Simulation summary

r²SCAN, harmonic predicts that TmCo3Be2 [P6/mmm] has a vibrational entropy at 298 K by r2SCAN of 148.2 J/(mol K), a highest phonon at Γ without the LO shift by r2SCAN of 574 cm⁻¹, a most imaginary phonon (negative, or 0 if there is none) by r2SCAN of 0 cm⁻¹, a lowest optical phonon at Γ (negative if imaginary) by r2SCAN of 94 cm⁻¹, a mean phonon frequency by r2SCAN of 272 cm⁻¹ and a zero-point energy by r2SCAN of 50.6 meV per atom. r²SCAN, harmonic, at constant volume gives C54 titanium disilicide (TiSi2) [No. 70] a harmonic heat capacity at 298 K by r2SCAN of 63.9 J/(mol K). Measurements on TiSi2 (Fddd) find a heat capacity of 65.49 J/(mol K) (298 K). r2SCAN predicts that rhombohedral Na4PaNp3N8 [No. 166] has a cohesive energy of 5.08 eV/atom, a states at Fermi level of 0.15 per eV per atom, an unenhanced Sommerfeld coefficient of 5.6 mJ/(mol K²), a density of 7.94 g/cm³ and a formation energy with spin-orbit coupling of -1.230 eV/atom. r2SCAN gives rhombohedral Sc2Fe9Ga8 [No. 166] an energy above hull of 3 meV/atom, a cohesive energy of 4.12 eV/atom, a states at Fermi level of 0.40 per eV per atom, an unenhanced Sommerfeld coefficient of 17.9 mJ/(mol K²) and a density of 7.07 g/cm³. r2SCAN gives rhombohedral Y3MgZn8 [No. 160] an energy above hull of 57 meV/atom, a cohesive energy of 2.49 eV/atom, a states at Fermi level of 0.40 per eV per atom, an unenhanced Sommerfeld coefficient of 11.2 mJ/(mol K²) and a density of 6.17 g/cm³. r2SCAN gives orthorhombic Mg3Au2Ga3 [No. 63] an energy above hull of 24 meV/atom, a cohesive energy of 2.92 eV/atom, a states at Fermi level of 0.30 per eV per atom, an unenhanced Sommerfeld coefficient of 5.60 mJ/(mol K²), a density of 7.50 g/cm³ and a formation energy with spin-orbit coupling of -0.374 eV/atom. r2SCAN gives monoclinic Pd2Pt3Cu2 [No. 12] an energy above hull of 20 meV/atom, a cohesive energy of 4.82 eV/atom, a states at Fermi level of 1.07 per eV per atom, an unenhanced Sommerfeld coefficient of 17.71 mJ/(mol K²), a density of 15.47 g/cm³ and a formation energy with spin-orbit coupling of -0.105 eV/atom. r2SCAN gives B2 LuZn [Pm-3m] an energy above hull of 0.0 meV/atom, a cohesive energy of 3.28 eV/atom, a states at Fermi level of 0.63 per eV per atom, an unenhanced Sommerfeld coefficient of 2.96 mJ/(mol K²) and a density of 9.63 g/cm³.